Computed values

| Crystal | Space group | Functional | Remark | Top optical phonon [cm-1] |
|---|---|---|---|---|
| Y2AuCuGe2 | P3m1 | DFT-PBEsol | without LO-TO splitting | 218 |